Computed values

triclinic C9H5N (P-1), ε_biax = -0.75% in the (001) plane
functional: r2SCAN+D3(BJ)
longest H bond length in the first coordination shell: 1.085 Å
strain along the (001) plane normal: 0.496 %